DFT results

formula	space group	theory	remark	total spin moment [μB/formula unit]
Th3Pt4	I-43d	DFT-r2SCAN	-	0.00
Mn2Fe2CoNi3	P4mm	DFT-PBE	doubtful; another spin order may be lower	0.67